First-principles data

With PBEsol, we obtain for D022 Pd3In ([100]–[001] shear strain: +3.6%) (remark: doubtful: two programs disagree under PBEsol) a n at 193 nm of 1.440.